First-principles data

## wurtzite zinc monoxide, defect pair of substitutional F on the O site and substitutional N on the O site (F_O–N_O)
HSE06 results
remark: F_O–N_O(+5) has rearranged away from the named sites; F_O–N_O(+5) may not be converged
net spin moment (charge +5): 1 μB